Simulation summary

orthorhombic Ho4Sb3Te (Pmmm, No. 47) | DFT-r2SCAN | phonon-limited resistivity at 300 K along the most conductive direction (r2SCAN): 19.99 micro-ohm cm